r2SCAN+rVV10 with HSE06 band edges gives the tetragonal Hf2Ge(211)/cubic CaO(100) interface (remark: this method failed a lab check: a barrier's change between two metals on one substrate) an electron Schottky barrier of 1.07 eV and a hole Schottky barrier of 4.24 eV. r2SCAN+rVV10 with HSE06 band edges predicts that the interface between Ir(001) and BaO(001) has an electron Schottky barrier of 1.90 eV. r2SCAN+rVV10 with HSE06 band edges gives the face-centered cubic Au(100)/hexagonal CaIn2P2(0001) interface, lattice match 2 (remark: this method failed a lab check: a barrier's change between two metals on one substrate) an electron Schottky barrier of 1.12 eV and a hole Schottky barrier of 0.0179 eV. r2SCAN+rVV10 with HSE06 band edges gives the hexagonal PtSb(10-10)/α-Li2O(111) interface (remark: this method failed a lab check: a barrier's change between two metals on one substrate) an electron Schottky barrier of 4.43 eV and a hole Schottky barrier of 2.24 eV.